| crystal | theory | remark | unrelaxed work of adhesion [J/m^2] | interlayer spacing at the contact [angstrom] | contact work function [eV] | vacuum level shift on adding the 2D layer [eV] |
|---|---|---|---|---|---|---|
| monolayer SnS2 on NbC(100) | r2SCAN+rVV10 | the sheet didn't stay whole | 1.179 | 2.651 | 3.730 | 1.292 |